First-principles data

| Formula | Symmetry | Theory | Remark | Result |
|---|---|---|---|---|
| tetragonal Sn2 Ta1 | I4/mcm, No. 140 | optB88-vdW | doubtful: it includes the strain energy of another functional's geometry | ΔH$_f$ 0.16 eV/atom |
| CsAgCl2 | P4/nmm | r2SCAN+rVV10 | - | single-crystal elastic constant C11 27.9 GPa; single-crystal elastic constant C12 26.1 GPa; single-crystal elastic constant C13 11.9 GPa; single-crystal elastic constant C33 47.5 GPa; single-crystal elastic constant C44 4.3 GPa; single-crystal elastic constant C66 15.7 GPa |
| SrRh2As2 | I4/mmm | DFT (r2SCAN) | - | average Sr vibrational frequency ω$_{av}$ 97 cm⁻¹; average Rh vibrational frequency ω$_{av}$ 153 cm⁻¹; average As vibrational frequency ω$_{av}$ 169 cm⁻¹ |
| Y3FeSe | P21/m | DFT (r2SCAN) | metallic, and in good metals electrons carry most of the heat | bulk/shear modulus ratio 1.91; longitudinal sound velocity 4.16 km/s; speed of sound (transverse waves) 2.31 km/s; average elastic wave velocity v$_m$ 2.57 km/s; T$_{Debye}$ 262 K; minimum lattice thermal conductivity 0.57 W m⁻¹ K⁻¹ |
| monoclinic Cs2 S6 Sc2 U1 | C2/m, No. 12 | r2SCAN+rVV10 | - | Sc NQCC (absolute value) 3.10 MHz; frequency of the uppermost Sc NQR line 0.664 MHz |
| R-3m Ba$_2$NF(10-14)/I-4 Cu$_2$ZnSnSe$_4$(001) heterojunction | - | r2SCAN+rVV10 with HSE06 band edges | - | valence band offset E$_v$(Ba$_2$NF) − E$_v$(Cu$_2$ZnSnSe$_4$) -0.46 eV; conduction band offset E$_c$(Ba$_2$NF) − E$_c$(Cu$_2$ZnSnSe$_4$) 0.61 eV |
| tetragonal Ag1 Pd3 Zr2 | P4mm, No. 99 | DFT (r2SCAN) | - | small-sphere absorption in water over the 400–700 nm range 10 μm²/μm³; small-sphere absorption in water over the 700–1350 nm range 8.4 μm²/μm³ |
| SrCu2O3 | Cmmm | DFT (PBEsol) | - | electronic DOS in a window of about ±0.2 eV centered on the Fermi energy 0.319 states/eV per atom |